First-principles data

When GdIrO3 (gadolinium iridium oxide) (No. 14) is calculated with r2SCAN, the mean atomic volume is 13.0 Å^3/atom. We ran optB88-vdW on PbSi2Ge3 (No. 156) and found that its mean atomic volume is 25.5 Å^3/atom. We ran r²SCAN+rVV10 on Ba2AgP (barium silver phosphide) (No. 166) and found that its mean atomic volume is 37.7 Å^3/atom. When intermetallic IrIn2 (No. 225) is calculated with AM05+SOC, the mean atomic volume is 21.0 Å^3/atom. We ran r²SCAN+D3(BJ)-ATM on C4O2Se4 (No. 14) (P = 3 GPa) and found that its mean atomic volume is 16.3 Å^3/atom. When PtSi2 (platinum silicide) (No. 64) is calculated with r2SCAN, the mean atomic volume is 15.5 Å^3/atom. When HfTiN2 (hafnium titanium nitride) (No. 166) is calculated with r²SCAN+rVV10, the mean atomic volume is 10.5 Å^3/atom. When Nb2TiMoC4 (I-4m2) is calculated with PBEsol, the mean atomic volume is 10.5 Å^3/atom.